First-principles data

crystal & space group & system & functional & remark & result & experiment \\
\hline
Pt3AgZn6 & P21/m, monoclinic & - & r2SCAN & - & N(E_F) including spin-orbit coupling 0.29 per eV per atom & - \\
PtAl3 & R-3m, rhombohedral & - & PBEsol & - & wavenumber of the lowest-lying optical phonon at the Brillouin zone centre (negative if imaginary) 109.1 cm⁻¹ & - \\
NbPd2Zn & I4/mmm, tetragonal & - & PBEsol & - & density of states within about 0.4 eV of the Fermi energy 0.805 states/eV per atom; shear modulus (VRH average) 49.94 GPa; Young's modulus E in the Hill approximation 138.0 GPa; maximum zone-centre phonon frequency ω_max of the modelled cell 237.4 cm⁻¹; Hill-averaged Poisson ratio 0.382 & - \\
RbAcMo2O8 & P4/nnc & - & r2SCAN & - & O NQCC (absolute value) 1.41 MHz; position of the highest-frequency peak in the oxygen NQR spectrum 0.385 MHz & - \\
CaZnSi & P63/mmc, hexagonal & - & r2SCAN & - & TCR at room temperature 0.37 % per K; electrical resistivity at 77 K 11 μΩ·cm; lowest 8 nm nanowire resistivity among the three axes at room temperature 180 μΩ·cm; current-weighted electron mean free path at room temperature 18 nm; Drude relaxation time at room temperature 27 fs; electronic thermal conductivity from the Wiedemann–Franz law at room temperature 9.2 W m⁻¹ K⁻¹ & - \\
Ga4SiO8 & C2/m & (001) surface, 7.5 Å film & r2SCAN & - & calculated minimum direct band gap 1.677 eV & - \\
Ba2Ru3B5 & C2 & - & r2SCAN & - & elastic constant C46 6.4 GPa & - \\
La3Ga4Sn2 & C2/m, monoclinic & - & r2SCAN & - & formation energy from the elements -0.81 eV atom⁻¹ & - \\
Lu4Zr3O12 & P-1 & - & r2SCAN & - & bulk modulus K 176 GPa & - \\
Zr2N2Se & P63/mmc & - & r2SCAN & - & phononic thermal conductivity κ_ph parallel to the crystallographic a axis at room temperature from the BTE at the r2SCAN level 21.40 W m⁻¹ K⁻¹; lattice thermal conductivity along the b axis at room temperature (BTE, r2SCAN) 21.40 W m⁻¹ K⁻¹; lattice thermal conductivity along the c axis at room temperature (BTE, r2SCAN) 12.28 W m⁻¹ K⁻¹; phonon mean-free-path at a normalised accumulated thermal conductivity of 0.5 at room temperature (Peierls–Boltzmann equation, r²SCAN) 43.6 nm; direction-averaged phonon thermal conductivity of the isotopically pure crystal at room temperature from the Boltzmann transport equation with r2SCAN 20.33 W m⁻¹ K⁻¹; 4-phonon to total scattering rate ratio for heat-carrying modes (phonon BTE, r2SCAN, 300 K) 4.6 % & - \\
Hf6Ni2N & C2/m, monoclinic & - & r2SCAN & - & interband ε_2 at 3 eV 12; interband ε_2 at 5 eV 8.1 & - \\
Ga2S3 & I41md, tetragonal & +2% uniaxial strain along [001] & mTASK & - & calculated bandgap 4.14 eV & unstrained Ga2S3 (Cc): band gap 2.8 eV \\
W3GeSi5 & Fmm2, orthorhombic & - & r2SCAN & - & density of states within about 0.4 eV of the Fermi energy 0.113 states/eV per atom & - \\
Lu3Co13B2 & Cmmm & double counting: fixed, bands: pbesol, kelvin: 600 & PBEsol+DMFT at 600 K with a fixed double counting & - & magnetic-ion PDOS normalized to the total DOS at the poorer DMFT gap edge (0 when the gap is absent or determined by a wide band) 0.00 % & - \\
amorphous Si62Mg38 oxynitride with 55% N & - & - & r2SCAN+rVV10 & a learned potential made the glass; this method failed its lab check; its conductivities tend to be low & Allen–Feldman thermal conductivity κ_AF at T = 100 K 0.511 W m⁻¹ K⁻¹; Allen–Feldman thermal conductivity κ_AF at T = 150 K 0.788 W m⁻¹ K⁻¹; Allen–Feldman thermal conductivity κ_AF at T = 200 K 0.989 W m⁻¹ K⁻¹; Allen–Feldman thermal conductivity κ_AF at T = 250 K 1.13 W m⁻¹ K⁻¹; Allen–Feldman thermal conductivity κ_AF at T = 400 K 1.38 W m⁻¹ K⁻¹; Allen–Feldman thermal conductivity κ_AF at T = 500 K 1.46 W m⁻¹ K⁻¹ & - \\
Rb4SnO4 & P-1, triclinic & - & r2SCAN & - & electronic contribution to the dielectric constant 2.81; lattice contribution to the static dielectric constant 5.15; optical index n 1.68; Δn 0.020; sub-bandgap reflectance 0.064; electronic part of the polarisability (α_el) 18.3 Å³ per formula unit & - \\